Computed values

1. bixbyite indium oxide, -1.5% biaxial strain in the (111) plane: r²SCAN static dielectric constant 10.3
2. Ge2SiAs3 (C2/m): r2SCAN and r2SCAN+rVV10 static dielectric constant 12.2
3. Na2LiAu3C6 (R32): GGA-PBEsol static dielectric constant 7.3
4. Ca4AlGa3O10 (Fmm2): r²SCAN static dielectric constant 11.8
5. TeOF2 (P2_1): r2SCAN and r2SCAN+rVV10 static dielectric constant 11.8
6. olivine-type NaHoGeO4: r²SCAN static dielectric constant 8.3
7. FeGe4P4 (P1): r²SCAN static dielectric constant 20.1
8. γ-magnesium orthosilicate, -3.6% biaxial strain in the (001) plane: r²SCAN static dielectric constant 7.3; vs measured: unstrained Mg2SiO4 (forsterite, Pnma): static permittivity 6.22 (298 K)
9. SrAl2As2O7 (R32): r²SCAN static dielectric constant 6.8
10. geikielite (magnesium titanate) (R-3), +2% biaxial strain in the (11-20) plane: GGA-PBEsol static dielectric constant 20.3; vs measured: unstrained MgTiO3 (R-3): static permittivity 17 (ceramic, at 5 GHz)
11. Nd2MgSnO6 (P21/c): r²SCAN static dielectric constant 17.1
12. CaCuAs2O7 (P2_1/c): r2SCAN and HSE06 static dielectric constant 8.1